Simulation summary

* Ru₂CuAl [Pmmm]: PBEsol minimum optical phonon frequency ω_min at the Γ point (imaginary modes negative) 158.3 cm⁻¹
* wurtzite CdO: r2SCAN hole effective mass m_h* in the (001) plane 1.3 m₀, c-axis hole mass m_h,c 2.7 m₀